Calculated properties

formula  symmetry  functional  result
hexagonal YHBrI  P6$_{3}$mc  r²SCAN+D3(BJ)  volume of the unit cell 195.1 Å³; number of formula units Z 2
cubic Mn$_{3}$InC  Pm$\bar{3}$m  DFT (PBEsol)  volume of the unit cell 57.51 Å³; number of atoms in the cell 5
hexagonal TaSn$_{3}$Se$_{6}$Te$_{2}$  P$\bar{6}$m2  rev-vdW-DF2  volume of the unit cell (12 atoms) 304.6 Å³
tetragonal ordered Sr$_{0.8}$Ba$_{0.2}$S  I4/mmm  DFT (r2SCAN)  volume of the unit cell (20 atoms) 576.0 Å³
Zr2CoGe  P21/m  vdW-DF3-opt2  volume of the unit cell (8 atoms) 140.0 Å³; volume per atom 17.50 Å³
rhombohedral Hf$_{2}$In$_{2}$N  R$\bar{3}$m  rev-vdW-DF2  volume of the unit cell (hexagonal axes) 280.1 Å³; number of formula units Z 3
In2AlGaB2N6  P1  DFT (PBEsol)  volume of the unit cell 133.2 Å³; number of formula units Z 1
trigonal Sb$_{3}$Te$_{2}$Se  P$\bar{3}$m1  vdW-DF-cx  volume of the unit cell 361.1 Å³; number of atoms in the cell 12
trigonal Ba$_{2}$CaSrTaNbO$_{9}$  P3m1  AM05  volume of the unit cell (Z = 1) 229.8 Å³; volume per atom 15.32 Å³
tetragonal FeCo$_{2}$MnNi$_{4}$  P$\bar{4}$m2  DFT (PBEsol)  volume of the unit cell (Z = 1) 85.11 Å³
tetragonal Ba$_{12}$Zn$_{12}$ZrSnS$_{28}$  I4/m  HSEsol  volume of the unit cell (Z = 2) 2566 Å³; volume per atom 23.76 Å³
zinc-blende aluminium arsenide  -  GFN1-xTB (tight binding)  volume of the unit cell (Z = 4) 173.6 Å³
hexagonal W$_{3}$VC$_{4}$  P$\bar{6}$m2  DFT (PBEsol)  volume of the unit cell (8 atoms) 80.04 Å³
hexagonal VB$_{3}$  P6/mmm  DFT (r2SCAN)  volume of the unit cell 67.68 Å³; number of formula units Z 2
rhombohedral LiFeO$_{3}$  R$\bar{3}$  hybrid DFT (HSE06)  volume of the unit cell (hexagonal axes, 30 atoms) 279.8 Å³
monoclinic YLuH$_{4}$S$_{4}$Cl$_{2}$  Pm  BEEF-vdW  volume of the unit cell 233.0 Å³; number of atoms in the cell 12; volume per atom 19.42 Å³
SrMo2Ge2C  P4/mmm  hybrid DFT (HSE06)  volume of the unit cell 102.1 Å³; number of formula units Z 1
monoclinic AsBi  C2/m  MS-B86bl  volume of the unit cell (8 atoms) 228.5 Å³
monoclinic indium trichloride  C2/m  HSE06+D3  volume of the unit cell (Z = 4) 415.7 Å³
rhombohedral strontium titanium trioxide  R3m  PET-MAD-S 1.6 (machine-learned potential)  volume of the unit cell (hexagonal axes, Z = 3) 179.3 Å³; volume per atom 11.95 Å³
chalcopyrite CuAlSe2  I-42d  revTPSS  volume of the unit cell 344.8 Å³; number of atoms in the cell 16
monoclinic Ba$_{3}$SrAu$_{2}$O$_{4}$I$_{2}$  Cm  MACE-MPA-0 (machine-learned potential)  volume of the unit cell 690.4 Å³; number of atoms in the cell 24
tetragonal Ba$_{8}$Pt  I4/mmm  DFT (r2SCAN)  volume of the unit cell 1076 Å³; number of atoms in the cell 18
cubic AuIn$_{2}$  Fm$\bar{3}$m  DFT-LDA  volume of the unit cell (Z = 4) 270.1 Å³; volume per atom 22.50 Å³